Calculated properties

GaAs (0.7 µm, 1e15 cm⁻³ doping); DFT (PBEsol); energy above the binaries: 0.0 meV per atom